Computed values

Task: estimate the r2SCAN result for antifluorite magnesium silicide.
Answer: volume of the conventional unit cell (Z = 4) 253.3 Å³ and volume per atom 21.11 Å³

Q: What does vdW-DF2 give for double perovskite tricalcium tungstate?
A: The unit cell volume is 272.0 Å³ and the number of formula units Z is 2.

Task: estimate the PBE result for half-Heusler ZrCoSb (F-43m, no. 216).
Answer: unit cell volume (Z = 4) 226.6 Å³

Q: What does r2SCAN give for Sc2SnN (P63/mmc, no. 194)?
A: The volume of the unit cell is 135.4 Å³ and the number of formula units Z is 2.

Task: estimate the SevenNet-l3i5+D3(BJ) (machine-learned potential) result for Hg4SeTe3 (P3m1).
Answer: volume of the conventional unit cell 271.0 Å³ and number of atoms in the cell 8

Task: estimate the r²SCAN+rVV10 result for TiVS2Te2 (P-6m2, no. 187).
Answer: volume of the conventional unit cell (6 atoms) 134.3 Å³

Q: What does B3LYP give for hexagonal perovskite Ba3MgSb2O9?
A: The cell volume (30 atoms) is 443.1 Å³.

Task: estimate the r2SCAN result for LiMgAu (F-43m, no. 216).
Answer: cell volume (12 atoms) 246.2 Å³

Task: estimate the r2SCAN result for AlRh(BO3)2 (R-3).
Answer: volume of the unit cell (hexagonal axes, 30 atoms) 253.8 Å³ and volume per atom 8.460 Å³

Q: What does r2SCAN give for strontium zinc niobate (Sr3ZnNb2O9) (P-3m1, no. 164)?
A: The conventional cell volume is 194.6 Å³, the number of formula units Z is 1 and the volume per atom is 12.98 Å³.

Task: estimate the PET-OMAD-S (machine-learned potential) result for germanium diphosphide (GeP2) (Pa-3, no. 205).
Answer: conventional cell volume 208.6 Å³ and number of atoms in the cell 12

Q: What does PET-OMAD-S (machine-learned potential) give for aluminum phosphide (AlP) (P-6m2, no. 187)?
A: The unit cell volume (Z = 1) is 33.04 Å³.

Task: estimate the r²SCAN+SOC result for Ge3Pb3C2 (R3m, no. 160).
Answer: cell volume (hexagonal axes, 24 atoms) 519.6 Å³ and volume per atom 21.65 Å³

Task: estimate the vdW-DF3-opt1 result for diplatinum silicide (Pt2Si) (Fm-3m, no. 225).
Answer: volume of the conventional unit cell 185.9 Å³, number of formula units Z 4 and volume per atom 15.49 Å³

Task: estimate the PBEsol result for Ca4PbGeO8 (Cmmm, no. 65) (remark: doubtful: it relaxed to a cell whose proportions differ from the given one's by over 8%).
Answer: unit cell volume (Z = 2) 369.6 Å³

Task: estimate the PBE result for LaNi2 (P6/mmm, no. 191).
Answer: unit cell volume 58.29 Å³, number of atoms in the cell 3 and volume per atom 19.43 Å³

Q: What does SevenNet-0 (machine-learned potential) give for In6P4AsSb (Cm)?
A: The volume of the unit cell is 682.6 Å³ and the number of formula units Z is 2.

Task: estimate the r2SCAN result for selenium trioxide (SeO3) (P6322, no. 182).
Answer: unit cell volume 73.38 Å³ and number of atoms in the cell 8

Q: What does PBEsol give for CoCu (Amm2, no. 38)?
A: The cell volume V (Z = 6) is 130.4 Å³.

Q: What does r2SCAN give for Am5CmN6 (C2/m, no. 12)?
A: The volume of the unit cell is 376.3 Å³, the number of atoms in the cell is 24 and the volume per atom is 15.68 Å³.

Task: estimate the HSE06 result for Hf3Ni2IrCu3Al3 (Imm2, no. 44).
Answer: unit-cell volume (Z = 2) 352.3 Å³

Task: estimate the MACE-MPA-0 (machine-learned potential) result for TiZr2O6 (Immm, no. 71).
Answer: volume of the unit cell (18 atoms) 194.1 Å³

Task: estimate the HSE06+D3 result for BiCdO2Br (Pnma, no. 62).
Answer: conventional cell volume 418.4 Å³, number of atoms in the cell 20 and volume per atom 20.92 Å³

Task: estimate the PET-MAD-S 1.6 (machine-learned potential) result for Li2VBiO6 (R3, no. 146).
Answer: conventional cell volume (hexagonal axes) 328.1 Å³ and number of formula units Z 3

Q: What does r2SCAN give for beta-cristobalite silica (I-42d, no. 122)?
A: The unit-cell volume is 180.4 Å³, the number of formula units Z is 4 and the volume per atom is 15.03 Å³.

Q: What does PET-OMAD-S (machine-learned potential) give for Ag3Cu3Sn2 (Pm, no. 6)?
A: The volume of the unit cell is 128.1 Å³, the number of atoms in the cell is 8 and the volume per atom is 16.01 Å³.

Task: estimate the r2SCAN result for indium vanadate-III.
Answer: cell volume V 325.4 Å³, number of atoms in the cell 24 and volume per atom 13.56 Å³

Task: estimate the r2SCAN result for rhombohedral La2Ni7.
Answer: volume of the unit cell (hexagonal axes, 54 atoms) 791.6 Å³

Task: estimate the r2SCAN result for CaNiO3 (R-3c, no. 167).
Answer: volume of the conventional unit cell (hexagonal axes, 30 atoms) 301.2 Å³

Task: estimate the r2SCAN result for CsNaCaI3Br (Pnma, no. 62).
Answer: unit cell volume (Z = 4) 1138 Å³

Q: What does r²SCAN+rVV10 give for TaNS (R-3m, no. 166)?
A: The cell volume V (hexagonal axes, Z = 6) is 278.6 Å³.

Q: What does revTPSS give for TiTaNbAl9 (Fmm2, no. 42)?
A: The unit-cell volume (Z = 4) is 750.3 Å³.